Calculated properties

r²SCAN+rVV10 predicts that Y3SbS (Cmcm, no. 63) has a total magnetic moment per atom of 0.10 μB per atom.
BEEF-vdW predicts that Mg2CoO3 (P-3m1, no. 164) has a total magnetic moment per atom of 0.50 μB per atom.
r²SCAN+rVV10 predicts that Rb2CeNpS6 (Fm-3m, no. 225) has a total magnetic moment per atom of 0.00 μB per atom.
r²SCAN+rVV10 predicts that NbVS3 (P6322, no. 182) (remark: the magnetic order is undecided) has a total magnetic moment per atom of 0.00 μB per atom.
vdW-DF2 predicts that Mo3VS8 (P-6m2, no. 187) has a total magnetic moment per atom of 0.08 μB per atom.
r²SCAN+rVV10 predicts that EuGa2Se2S2 (Cccm, no. 66) has a total magnetic moment per atom of 0.00 μB per atom.
r²SCAN+rVV10 gives CdIn4As4Se (R3m, no. 160) a total magnetic moment per atom of 0.00 μB per atom.
r2SCAN gives BiTiRuO6 (P312, no. 149) a total magnetic moment per atom of 0.00 μB per atom.
r2SCAN predicts that Ba4CoS5 (P4/nmm, no. 129) has a total magnetic moment per atom of 0.00 μB per atom.
r2SCAN gives Y2(CO3)3 (Amm2) a total magnetic moment per atom of 0.00 μB per atom.
r²SCAN+U gives Ba7Fe(BO3)6 (R-3) a total magnetic moment per atom of 0.12 μB per atom.
r2SCAN predicts that Nb6VRh (I4/mmm, no. 139) has a total magnetic moment per atom of 0.00 μB per atom.